Simulation summary

| compound | space group | functional | result |
|---|---|---|---|
| InGa4Al3Sb8 | R3m | PET-OMat-S (machine-learned potential) | unit cell volume (hexagonal axes, 48 atoms) 1482 Å³; volume per atom 30.88 Å³ |
| Ca3S4Sr | Cmmm | PET-OMat-S (machine-learned potential) | unit-cell volume 392.1 Å³; number of formula units Z 2 |
| Ca2SSe2Zn | Cmc21 | DFT-HSE06 | unit-cell volume 591.4 Å³; number of formula units Z 4; volume per atom 24.64 Å³ |
| CaGdPt4 | F-43m | DFT-r2SCAN | conventional cell volume (Z = 4) 449.8 Å³ |
| diopside (CaMgSi2O6) | C2/c | rev-vdW-DF2 | unit cell volume (40 atoms) 444.0 Å³ |
| ceria (CeO2) | Fm-3m | SevenNet-0 (machine-learned potential) | volume of the conventional unit cell (Z = 4) 163.2 Å³ |
| GeRu2O7 | C2/c | r2SCAN+U | unit cell volume (Z = 4) 408.8 Å³; volume per atom 10.22 Å³ |
| MgO2Zn | R3m | revPBE | cell volume V (hexagonal axes) 150.9 Å³; number of formula units Z 3 |
| CaCo5HfNi5 | Cmm2 | DFT (LDA) | unit cell volume (24 atoms) 293.0 Å³ |
| Cs2O8P2V | Pnma | r2SCAN+U | cell volume V (52 atoms) 929.2 Å³ |
| AgCuGeTe4Zn | I-4 | r2SCAN+rVV10 | unit cell volume 453.8 Å³; number of atoms in the cell 16 |
| Ge3PbSiSn7 | P3m1 | DFT-HSE06 | unit cell volume 372.8 Å³; number of formula units Z 1; volume per atom 31.07 Å³ |
| YPd3S4 | Pm-3n | r2SCAN+rVV10 | volume of the conventional unit cell 293.6 Å³; number of atoms in the cell 16; volume per atom 18.35 Å³ |
| cadmium selenide (CdSe) | P3121 | DFT (LDA) | cell volume 141.9 Å³; number of atoms in the cell 6; volume per atom 23.64 Å³ |
| BaNiZn3 | Pm-3m | DFT-r2SCAN | unit-cell volume 105.4 Å³; number of formula units Z 1 |
| Mn2SeTe | R-3m | DFT-PBEsol | unit-cell volume (hexagonal axes) 244.6 Å³; number of formula units Z 3 |